Computed values

DFT (r2SCAN) gives Ti3Pt4Bi2Sb2 in #121 a largest ω_LO among the polar modes of 264 1/cm.
r²SCAN+U and HSE06 predicts that CeNbO4 in C2/c has a largest ω_LO among the polar modes of 843 1/cm.
r²SCAN+rVV10 and HSE06 gives CsFe2Se3 in Cmcm a largest ω_LO among the polar modes of 313 1/cm.
DFT (r2SCAN) predicts that Cd2SnSiP4 in #82 has a largest ω_LO among the polar modes of 472 1/cm.
DFT (r2SCAN) predicts that wurtzite-derived ZnSiN2 has a largest ω_LO among the polar modes of 1022 1/cm.
DFT (r2SCAN) gives CaC2O2N2 in R3c a largest ω_LO among the polar modes of 1613 1/cm.
DFT (r2SCAN) gives MoSBr in #216 a largest ω_LO among the polar modes of 467 1/cm.
DFT (r2SCAN) predicts that rhombohedral NdAlO3 has a largest ω_LO among the polar modes of 751 1/cm.
r²SCAN+U and HSE06 predicts that Sr2CoTiO6 in #225 has a largest ω_LO among the polar modes of 780 1/cm.
r²SCAN and PBEsol+U gives MgScCrS4 in #74 a largest ω_LO among the polar modes of 413 1/cm.
DFT (r2SCAN) predicts that Cu2GaAlS4 in #121 has a largest ω_LO among the polar modes of 467 1/cm.
DFT (r2SCAN) predicts that FeAs4 in #12 has a largest ω_LO among the polar modes of 333 1/cm.
DFT (r2SCAN) gives ilmenite NaBiO3 in #148 a largest ω_LO among the polar modes of 581 1/cm.
When KCl (Fm-3m) is measured, the zone-centre LO phonon is 212 cm⁻¹ (derived from TO frequency and measured dielectric constants, Lyddane-Sachs-Teller relation). r²SCAN and r²SCAN+rVV10 gives KCl a largest ω_LO among the polar modes of 218 1/cm.
r²SCAN+U and HSE06 predicts that YFeGe2O7 in #12 has a largest ω_LO among the polar modes of 898 1/cm.
DFT (r2SCAN) gives BaAg2F8 in I-4 a largest ω_LO among the polar modes of 637 1/cm.
r²SCAN+U and PBEsol+U predicts that In3VO6 in #148 has a largest ω_LO among the polar modes of 636 1/cm.
DFT (r2SCAN) gives BaCa2WN4 in #31 a largest ω_LO among the polar modes of 898 1/cm.
In the lab, MgS (NaCl type, Fm-3m) shows a zone-centre LO phonon of 430 cm⁻¹. DFT (r2SCAN) gives MgS in R3m a largest ω_LO among the polar modes of 434 1/cm.
r²SCAN+U and HSE06 predicts that MnIn2HfO6 in R3 has a largest ω_LO among the polar modes of 672 1/cm.
r²SCAN+U and HSE06 predicts that Sr4MnRuO8 in #65 has a largest ω_LO among the polar modes of 752 1/cm.
r²SCAN+U+rVV10 and HSE06 gives WOI3 in #136 a largest ω_LO among the polar modes of 696 1/cm.
DFT (r2SCAN) gives Li4TaNb3O12 in R3 a largest ω_LO among the polar modes of 898 1/cm.
r²SCAN+U and HSE06 gives BiFe2InO6 in #146 a largest ω_LO among the polar modes of 657 1/cm.
r²SCAN+U and PBEsol+U predicts that UV3O10 in #2 has a largest ω_LO among the polar modes of 1006 1/cm.
r²SCAN and r²SCAN+rVV10 predicts that SrAl2Te4 in I422 has a largest ω_LO among the polar modes of 333 1/cm.
r²SCAN+U and HSE06 gives alpha-Ni2P2O7 a largest ω_LO among the polar modes of 1248 1/cm.
DFT (r2SCAN) predicts that MgTiRhAl in #216 has a largest ω_LO among the polar modes of 369 1/cm.
DFT (r2SCAN) gives CaAl2Si6O16 in #1 a largest ω_LO among the polar modes of 1261 1/cm.
r²SCAN and r²SCAN+rVV10 predicts that CsDyCdTe3 in #63 has a largest ω_LO among the polar modes of 174 1/cm.
DFT (r2SCAN) predicts that Sn2Nb2O7 in #12 has a largest ω_LO among the polar modes of 855 1/cm.
DFT (r2SCAN) predicts that TlClO4 in #62 has a largest ω_LO among the polar modes of 1174 1/cm.